crystal	space group	method	result
CY2	Cmcm	PBEsol	unit cell volume (Z = 4) 273.3 Å³; volume per atom 22.77 Å³
AuBaPSr	F-43m	PBEsol	unit cell volume (16 atoms) 437.5 Å³
CdS4Zn3	I-42m	r²SCAN+rVV10	unit-cell volume 330.1 Å³; number of formula units Z 2; volume per atom 20.63 Å³
Ag2CdSSnTe3	Cc	HISS	conventional cell volume (Z = 4) 997.9 Å³
LuO8RbW2	Pbcn	HSE06	unit cell volume (48 atoms) 786.7 Å³; volume per atom 16.39 Å³
In2Mg5Se8	P-3m1	r²SCAN+rVV10	volume of the conventional unit cell 350.2 Å³; number of formula units Z 1; volume per atom 23.35 Å³
BiKNaRb	P63mc	rSCAN	cell volume (8 atoms) 337.0 Å³
O2Te	P42/mbc	r²SCAN+D3(BJ)	unit cell volume (Z = 8) 388.3 Å³; volume per atom 16.18 Å³
As4Ir4SeTe3	R3	HSE06	unit cell volume (hexagonal axes) 686.2 Å³; number of atoms in the cell 36
OsSbTe	P21/c	r²SCAN	unit-cell volume 271.4 Å³; number of formula units Z 4
CsO5RuSi	P4/nmm	r²SCAN	cell volume 307.4 Å³; number of formula units Z 2; volume per atom 19.21 Å³
AlTi	P-3m1	LDA	unit cell volume (4 atoms) 64.10 Å³; volume per atom 16.02 Å³